Hg2ZnMgO4 [P-1, no. 2] by SevenNet-0 (machine-learned potential) → volume of the unit cell (8 atoms) 110.4 Å³